DFT results

With r2SCAN+rVV10 shifted to the HSE06 gap, we obtain for Ag2Hg2US6 (C2/m) a refractive index n (λ → ∞) of 3.06, an optical permittivity ε_opt of 9.38, a refractive index at 589 nm of 2.77, a birefringence Δn at long wavelengths of 0.351, a birefringence (λ = 589 nm) of 1.168 and an energy at which direct absorption first reaches 1 per micrometre of 1.24 eV.

Calculations on TmZn2 (Imma) with r2SCAN yield an ε2 at 3 eV excluding the intraband (Drude) term of 8.1 and an ε2 at 5 eV excluding the intraband (Drude) term of 9.0.

Calculations on Cu3N (Pm-3m) with r2SCAN yield a calculated Eg (direct) of 0.81 eV. Measurements on Cu3N (Pm-3m) find a smallest direct gap of 1.77 eV (direct Tauc gap, N-rich film sputtered in N2+Ar at 3.5 Pa, surface oxidised, transmission).

With r2SCAN, we obtain for ScPd2Cu (I4/mmm) a calculated band gap of 0.00 eV.

With r2SCAN, we obtain for ZrPdZnAl (F-43m) a Zr 4d PDOS per atom integrated over occupied states of 3.4, a Zr 4d-band center vs. EF (occupied states) of -2.94 eV, a Pd 4d PDOS per atom integrated over occupied states of 9.2, a Pd 4d-band center vs. EF (occupied states) of -4.18 eV, a Zn 3d PDOS per atom integrated over occupied states of 9.9 and a Zn 3d-band center vs. EF (occupied states) of -8.15 eV.

With r2SCAN, we obtain for Mo2N3 (Cm) a B0 of 258 GPa.

With r2SCAN+rVV10, we obtain for CH3CsN2O (P212121) an electron band mass of 0.81 m₀.

Calculations on Fe9SnSi2 (Immm) with PBEsol yield an electronic density of states near the Fermi level (within about 0.4 eV) of 0.905 states/eV per atom, a DOS spin polarization near EF of 0.99 %, a Voigt–Reuss–Hill shear modulus of 84.34 GPa, a VRH-averaged elastic modulus E of 224.2 GPa, a Γ-point frequency of the computational cell's topmost phonon branch of 344.2 1/cm and a largest local spin magnetic moment μ_spin of 2.563 μB.

Calculations on C49 ZrSi2(021)/cubic GaP(110) with r2SCAN+rVV10 yield a smallest cross-interface atomic separation of 2.25 angstrom and a dipole-induced potential shift at the interface of 0.37 eV.

With optB86b-vdW, we obtain for PdTe2 (P-3m1) a mass density of 8.12 g cm⁻³, a signed distance to the hull of all other phases (positive above) of -47 meV/atom and a DOS at the Fermi level of 0.50 per eV per atom. Measurements on it find a density of 8.29 g/cm³ (CdI2 type, polycrystal).

With HSE06, we obtain for TlIn2TiI6 (P1) a calculated Eg (direct) of 1.89 eV and a calculated band gap including spin-orbit coupling of 1.77 eV.

With r2SCAN, we obtain for FeSc3N (Pm-3m) (remark: doubtful) a magnetic moment per atom of 0.16 μ_B/atom.

With r2SCAN, we obtain for Sr2AgGa2 (Amm2) an Ag 4d PDOS per atom integrated over occupied states of 9.8, an Ag 4d-band center vs. EF (occupied states) of -5.08 eV, a Ga 4s PDOS per atom integrated over occupied states of 1.5, a Ga 4s-band center vs. EF (occupied states) of -5.85 eV, a Ga 4p PDOS per atom integrated over occupied states of 2.7 and a Ga 4p-band center vs. EF (occupied states) of -1.48 eV.

Calculations on N at the S position in ZrP2S6 (P42/m) (Wyckoff position 8k (0.21, 0.31, 0.18), at the defect's most favourable chemical potential limit) with r2SCAN with HSE06 band edges (remark: further charges may be stable) yield an energy of defect formation with the Fermi level at the gap centre of 1.67 eV.

With r2SCAN with HSE06 band edges, we obtain for a P antisite on the As site in MgSiAsP (Cc) (in the growth limit that most favours this defect) an energy of defect formation with the Fermi level at the gap centre of 0.02 eV.

With r2SCAN with HSE06 band edges, we obtain for a Li-site vacancy in LiBa2ReN4 (P21/m) (in the growth limit that most favours this defect) (remark: further charges may be stable) a defect formation energy at the valence band maximum (q = +2) of 2.25 eV, a defect formation energy at the valence band maximum (q = 0) of 1.69 eV and a defect formation energy at the valence band maximum (q = -1) of 2.38 eV.

Calculations on Mg2TaN3 (C2/c) with r2SCAN yield a B0 of 207 GPa.

Calculations on HfIrSi5 (P4/mmm) (at the lattice parameters of HfIrGa5) with PBEsol yield an electronic density of states near the Fermi level (within about 0.2 eV) of 0.666 states/eV per atom.

With PBEsol, we obtain for AlZr2Au3 (P4/mmm) (at the lattice parameters of MgZr2Au3) a mean nearest-neighbour distance of 2.864 angstrom and a ⟨d⟩ from the Al site to its 12 NNs of 2.851 angstrom.

With r2SCAN+U, we obtain for CdVO3 (Pnma) an rms atomic displacement of cadmium per Cartesian direction at 0 K of 0.039 angstrom, an rms atomic displacement of vanadium per Cartesian direction at 0 K of 0.038 angstrom and an rms atomic displacement of oxygen per Cartesian direction at 0 K of 0.059 angstrom.

Calculations on Zr4Co3Rh (Pm) with r2SCAN yield a formation energy of -0.35 eV/atom.

With r2SCAN with HSE06 band edges, we obtain for CaSi2 on GaN(000-1) (remark: this method failed its lab check) an n-type Schottky barrier height of 0.73 eV and a p-type Schottky barrier height of 2.43 eV.

With r2SCAN+SOC, we obtain for LaIr2GeP (P4/nmm) a formation energy of -0.96 eV/atom.

Calculations on Sb at the Se position in Sr2Ge2Se5 (P21/c) (at (0.1, 0.09, 0.94), Wyckoff 4e, for the growth condition that minimizes the defect's E_f) with r2SCAN+rVV10 with HSE06 band edges yield an energy of defect formation with the Fermi level at the gap centre of 1.29 eV.